PBEsol predicts that Al3BAs4 [Cm] (remark: doubtful: two programs disagree under PBEsol) has a unit cell volume (Z = 2) of 327.0 Å³.
r2SCAN predicts that LiMgTeI [P3m1] has a cell volume V (4 atoms) of 123.1 Å³ and a volume per atom of 30.77 Å³.
LDA predicts that Ruddlesden-Popper Ba2ZrO4 [I4/mmm] has a conventional cell volume of 226.2 Å³ and a number of atoms in the cell of 14.
r2SCAN+rVV10 gives Zn4RhNi [I4/mmm] a conventional cell volume of 185.5 Å³, a number of atoms in the cell of 12 and a volume per atom of 15.46 Å³.